PET-OMat-S (machine-learned potential) run on Si4SnGe3 in Fmm2, #42 finished: cell volume (32 atoms) = 743.9 Å³
GGA-PBEsol run on Ag7Al3 in Pmm2, #25 finished: cell volume = 163.8 Å³, number of atoms in the cell = 10, volume per atom = 16.38 Å³
GGA-PBEsol run on Ga3Al5 in Cmmm, #65 finished: cell volume = 265.5 Å³, number of formula units Z = 2
MACE-MPA-0 (machine-learned potential) run on ScZr2Au3Al3 in Amm2, #38 finished: cell volume (Z = 2) = 338.4 Å³, volume per atom = 18.80 Å³